First-principles data

r2SCAN run on Ba2Ge (Pnma) finished: cell volume V = 468.5 Å³, number of atoms in the cell = 12